DFT results

Cs2LiInP2 (Ibam); r²SCAN+rVV10; density-of-states mass of conduction electrons 0.77 m₀; effective DOS Nc (T = 300 K) 1.7e+19 cm⁻³; energy separation between the two lowest conduction bands 0.46 eV; mh 0.98 m₀; mdh* 1.3 m₀; effective valence band density of states (300 K) 3.5e+19 cm⁻³
Br8 Ga2 In1 Tl1 (#119); r²SCAN+rVV10; density-of-states mass of conduction electrons 2.6 m₀; effective DOS Nc (T = 300 K) 1.1e+20 cm⁻³; energy separation between the two lowest conduction bands 0.09 eV; mh 1.3 m₀; mdh* 2.7 m₀; effective valence band density of states (300 K) 1.1e+20 cm⁻³
CaTi3O7 (Pnma); DFT-r2SCAN; density-of-states mass of conduction electrons 3.7 m₀; effective DOS Nc (T = 300 K) 1.8e+20 cm⁻³; energy separation between the two lowest conduction bands 0.00 eV; mh 4.7 m₀; mdh* 7.2 m₀; effective valence band density of states (300 K) 4.8e+20 cm⁻³
Ag2ZnSnTeS3 (Cm); r²SCAN+rVV10; density-of-states mass of conduction electrons 0.13 m₀; effective DOS Nc (T = 300 K) 1.1e+18 cm⁻³; energy separation between the two lowest conduction bands 1.75 eV; mh 0.75 m₀; mdh* 3.0 m₀; effective valence band density of states (300 K) 1.3e+20 cm⁻³
Ag1 Ce1 O12 P4 (#14); r²SCAN+U; density-of-states mass of conduction electrons 35 m₀; effective DOS Nc (T = 300 K) 5.1e+21 cm⁻³; energy offset of the next same-spin conduction band 0.00 eV; spin splitting between the conduction band edges 0.60 eV; mdh* 21 m₀; effective valence band density of states (300 K) 2.5e+21 cm⁻³
NiVAsO6 (P-31c); r²SCAN+U; density-of-states mass of conduction electrons 1.5 m₀; effective DOS Nc (T = 300 K) 4.4e+19 cm⁻³; energy offset of the next same-spin conduction band 0.01 eV; mh 3.8 m₀; mdh* 11 m₀; effective valence band density of states (300 K) 9.7e+20 cm⁻³
Li4PdGeO6 (C2); DFT-r2SCAN; density-of-states mass of conduction electrons 6.1 m₀; effective DOS Nc (T = 300 K) 3.8e+20 cm⁻³; energy separation between the two lowest conduction bands 0.16 eV; mh 4.0 m₀; mdh* 4.8 m₀; effective valence band density of states (300 K) 2.6e+20 cm⁻³
Cs2 I3 Tl1 (#71); r²SCAN+rVV10; density-of-states mass of conduction electrons 2.5 m₀; effective DOS Nc (T = 300 K) 9.9e+19 cm⁻³; energy separation between the two lowest conduction bands 0.04 eV; mh 1.7 m₀; mdh* 6.3 m₀; effective valence band density of states (300 K) 4e+20 cm⁻³